{"formula": "ZrBr2", "sg": "P-1", "xc": "r2SCAN+rVV10 and HSE06", "static k value": 7.8}
{"formula": "Li3AlMo2O6(AsO4)2", "sg": "P-1", "case": "electrons", "xc": "r2SCAN + spin-orbit coupling", "(S²σ/τ)_max at T = 300 K [×10¹⁰ W/(m K² s)]": 8.1, "(S²σ/τ)_max at T = 600 K [×10¹⁰ W/(m K² s)]": 10, "(S²σ/τ)_max at T = 900 K [×10¹⁰ W/(m K² s)]": 9.2}
{"formula": "Al2GaPd4La", "sg": "R-3m", "xc": "r2SCAN meta-GGA", "absolute value of the nuclear quadrupole coupling constant of gallium [MHz]": 4.29, "maximum gallium nuclear quadrupole resonance (NQR) frequency [MHz]": 2.14, "V_zz(Al) [×10²¹ V/m²]": 1.82, "EFG asymmetry parameter η at the Al site": 0.00, "absolute value of the nuclear quadrupole coupling constant of aluminum [MHz]": 6.46, "maximum aluminum nuclear quadrupole resonance (NQR) frequency [MHz]": 1.94}
{"formula": "Ga8TeSe5S2", "sg": "P3m1", "case": "neutral S-on-Ga antisite (SGa) (site 7 of 8), relative to the pure elements, supercell of 48 atoms", "xc": "MACE-MPA-0+D3(BJ) (machine-learned potential)", "energy of formation [eV]": 2.27}
{"formula": "MnP2O7", "sg": "P21/c", "xc": "r2SCAN+U", "calculated band gap [eV]": 2.11}
{"formula": "Cd2Sn2As2BiSb", "sg": "C2", "case": "external pressure of 1 GPa", "xc": "HISS", "average volume per atom [Å3/atom]": 30.9}
{"formula": "Ca2FeTeO6", "sg": "P-1", "xc": "r2SCAN+U", "hole effective mass at 21° from the normal to the ac plane [mₑ]": 21, "hole eff. mass (27° from bc-plane normal) [mₑ]": 28, "hole mass along an axis tilted 22° from [101] [mₑ]": 40}
{"formula": "SrY2Sn2", "sg": "P4/mbm", "xc": "r2SCAN meta-GGA", "orbital-resolved DOS at E_F for Y 4d (eV⁻¹ per Y atom)": 0.73, "orbital-resolved DOS at E_F for Sr 4d (eV⁻¹ per Sr atom)": 0.47, "orbital-resolved DOS at E_F for Sn 5s (eV⁻¹ per Sn atom)": 0.023, "orbital-resolved DOS at E_F for Sn 5p (eV⁻¹ per Sn atom)": 0.33}
{"formula": "Sc4Ru3Cu", "sg": "P4/mmm", "xc": "r2SCAN meta-GGA", "C_abs/V of a small sphere in water (400–700 nm) [μm²/μm³]": 16, "C_abs/V of a small sphere in water (700–1350 nm) [μm²/μm³]": 6.5}
{"formula": "Ga5AgRu4", "sg": "P4/mmm", "xc": "r2SCAN meta-GGA", "orbital-resolved DOS at E_F for Ru 4d (eV⁻¹ per Ru atom)": 1.23, "orbital-resolved DOS at E_F for Ag 4d (eV⁻¹ per Ag atom)": 0.060, "orbital-resolved DOS at E_F for Ga 4s (eV⁻¹ per Ga atom)": 0.055, "orbital-resolved DOS at E_F for Ga 4p (eV⁻¹ per Ga atom)": 0.15}
{"formula": "Cs2Mg(SeO4)2·6H2O", "sg": "P21/c", "xc": "r2SCAN meta-GGA", "calculated direct gap E_g^dir [eV]": 4.91}
{"formula": "C8H18BBr2NO2", "sg": "P-1", "xc": "r2SCAN+rVV10", "absolute value of the nuclear quadrupole coupling constant of nitrogen [MHz]": 1.46, "maximum nitrogen nuclear quadrupole resonance (NQR) frequency [MHz]": 1.10}
{"formula": "Mo3Ga(111) deposited on PoO2(111)", "xc": "r2SCAN+rVV10", "remark": "this method failed a lab check: work of separation", "work of interfacial separation [J/m²]": 2.90}
{"formula": "Y4Sb3Se", "sg": "Cmmm", "xc": "r2SCAN+rVV10", "average volume per atom [Å3/atom]": 28.1}
{"formula": "SnAg2STe2", "sg": "Cmc21", "xc": "DFT (PBEsol)", "average volume per atom [Å3/atom]": 29.1}
{"formula": "EuCr(PO4)2", "sg": "C2/c", "xc": "r2SCAN+U", "number of 5d electrons per europium atom in filled states": 1.0, "centre of gravity of the occupied Eu 5d states with respect to the Fermi energy [eV]": -4.26, "number of 4f electrons per europium atom in filled states": 6.4, "centre of gravity of the occupied Eu 4f states with respect to the Fermi energy [eV]": -1.10, "number of 3d electrons per chromium atom in filled states": 4.0, "centre of gravity of the occupied Cr 3d states with respect to the Fermi energy [eV]": -2.74}